MnP (Pnma)
functional: PET-OMat-S (machine-learned potential)
conventional cell volume: 96.68 Å³
number of formula units Z: 4

RhRu (Pm-3m)
functional: HSE06
remark: doubtful
conventional cell volume (2 atoms): 30.43 Å³